Computed values

| Formula | Space group | System | Theory | Remark | Result | experiment |
|---|---|---|---|---|---|---|
| NiCo₂Si₂ | P3m1, #156 | - | MACE-MPA-0 (machine-learned potential) | - | volume 12.9 Å³/atom | - |
| SbSiTe₃ | R-3, #148 | - | r²SCAN | - | electronic permittivity by r2SCAN 19.38 | - |
| TiRh | P4/mmm | +1.5% uniaxial strain along [001] | r²SCAN | - | lattice constant a 2.934 Å; lattice constant c 3.444 Å; density 8.446 g/cm³; mean distance to the nearest neighbour 2.696 Å; shortest distance from Rh to its first shell of neighbours 2.696 Å; longest distance from Rh to its first shell of neighbours 2.934 Å | unstrained TiRh (phase not stated): density = 8.31 g/cm³; unstrained TiRh (tetragonally distorted CsCl type, P4/mmm): a = 2.95, c = 3.36 Å |
| lithium fluoroborate (LiBF₄) | P3₁21, #152 | hole transport | r2SCAN + spin-orbit coupling | The holes are so heavy that they may hop rather than move in bands, which the calculation assumes | highest power factor over relaxation time (300 K) 3.3 ×10¹⁰ W/(m K² s); highest power factor over relaxation time (600 K) 3.7 ×10¹⁰ W/(m K² s); highest power factor over relaxation time (900 K) 3.5 ×10¹⁰ W/(m K² s) | - |
| AuHfLaAs₃ | P2₁/m, #11 | - | r²SCAN | - | field gradient Vzz (La) 7.78 ×10²¹ V/m²; field gradient's asymmetry (La) 0.74; quadrupole coupling size (La) 38.8 MHz; highest NQR line (La) 7.83 MHz; field gradient Vzz (Hf) -8.01 ×10²¹ V/m² | - |
| copper gallium disulfide (CuGaS₂) | Pmn2₁, #31 | - | r2SCAN + spin-orbit coupling | The undoped crystal's own electrons and holes change the coefficient by 10 μV/K or more up to 10¹⁹ per cm³ at 300 K, up to 10²⁰ at 600 K and up to 10²⁰ at 900 K, and the second set's often at heavier doping and lower temperature too. Those values, of which some even have their sign reversed, hang on the gap, and on giving electrons and holes the same relaxation time. r2SCAN can close a real gap. HSE06 gives these bands a gap of 0.73 eV | undoped conductivity over relaxation time (300 K) 0.76 ×10¹⁸ per Ω m s; undoped conductivity over relaxation time (600 K) 2.1 ×10¹⁸ per Ω m s; undoped conductivity over relaxation time (900 K) 3.7 ×10¹⁸ per Ω m s | - |
| ZnPdRhV | P4mm, #99 | - | r²SCAN | - | nearest neighbours (V–Rh) 2.56 Å; nearest neighbours (Rh–Zn) 2.64 Å; nearest neighbours (Pd–Zn) 2.66 Å | - |
| Ta₂Hf₃Ge₃ | P6₃/mcm, #193 | - | r²SCAN | - | field gradient Vzz (Hf) -12.3 ×10²¹ V/m²; field gradient's asymmetry (Hf) 0.22; quadrupole coupling size (Hf) 1005 MHz; highest NQR line (Hf) 214 MHz; field gradient Vzz (Ta) -16.3 ×10²¹ V/m²; field gradient's asymmetry (Ta) 0.00 | - |
| CoCu₂SiS₄ | Pmn2₁, #31 | - | r²SCAN | - | net moment 0.00 μB/atom | - |
| SbAs2P | P4mm | - | r²SCAN | - | mean Bader basin volume (Sb) 23.2 Å³; mean Bader basin volume (As) 21.8 Å³; mean Bader basin volume (P) 21.7 Å³ | - |
| thallium(I) orthophosphate (Tl₃PO₄) | P6₃, #173 | - | r²SCAN | - | nearest neighbours (P–O) 1.54 Å; nearest neighbours (Tl–O) 2.52 Å | - |
| NbRh2Zn | I4/mmm | - | PET-OMat-S (machine-learned potential) | - | bulk modulus 203 GPa | - |
| BaSi6ON8 | Imm2 | C on N's site, site 4d at 0 0.31 0.81 | r2SCAN with HSE06 band edges | further charges may be stable | emission width at 300 K (electron capture at charge 0) 0.69 eV | - |
| Ti3Pt5Ag4 | Cm | - | EAM (force field) | - | transverse speed of sound in a polycrystal 1.691 km/s; elastic Debye temperature 225.6 K | - |
| RhAgBaCl₆ | P312, #149 | - | HSE06 | - | computed band gap 2.85 eV | - |
| ZnMg₃Cd₂S₆ | P1, #1 | - | PBEsol | - | transverse speed of sound in a polycrystal 2.409 km/s; elastic Debye temperature 285.3 K | - |
| Ba2MgAl | Imm2 | - | r²SCAN | - | nearest neighbours (Mg–Al) 2.85 Å; nearest neighbours (Ba–Al) 3.60 Å | - |
| La₂BaS₄ | I-42d, #122 | - | r2SCAN+rVV10 and r2SCAN | - | electron Frohlich coupling 1.65; electron polaron binding 57 meV; electron polaron mass 0.87 m_e; mean longitudinal polar phonon 34 meV | - |
| rock-salt MgSe | Fm-3m | - | r²SCAN | - | electron Frohlich coupling 1.20; electron polaron binding 47 meV; electron polaron mass 0.38 m_e; hole Frohlich coupling 2.19; hole polaron binding 88 meV; hole polaron mass 1.5 m_e | - |
| Al₆Ru₅Co | Immm, #71 | - | r²SCAN | - | electrons per atom (filled shells, Co 3d) 8.0; band centre from the Fermi level (filled shells, Co 3d) -1.46 eV; electrons per atom (filled shells, Ru 4d) 7.6; band centre from the Fermi level (filled shells, Ru 4d) -2.15 eV; electrons per atom (filled shells, Al 3p) 2.0; band centre from the Fermi level (filled shells, Al 3p) -3.73 eV | - |
| AgCdCl6 | P-1 | - | r2SCAN+rVV10 | - | largest spin moment within a sphere 0.38 μB | - |
| Nb₂Au₃Cu₃Se₈ | P-43m, #215 | - | HSE06 | - | computed least direct gap 1.96 eV | - |
| amorphous ZrO2 | - | interstitial Br, mean over sites | HSE06 | this method failed its lab check; a learned potential made the glass | transition level above valence band (+1/0) 2.62 eV; transition level below conduction band (+1/0) 2.59 eV; transition level above valence band (0/-1) 1.41 eV; transition level below conduction band (0/-1) 3.80 eV; transition level above valence band (+1/-1) 2.02 eV; transition level below conduction band (+1/-1) 3.19 eV | - |
| BiOsBa₂O₆ | R-3, #148 | +1.5% uniaxial strain along [1-100], other dimensions held | MACE-MPA-0 (machine-learned potential) | not the ground state | lowest optical phonon at the zone centre (negative if imaginary) 50.97 cm⁻¹ | - |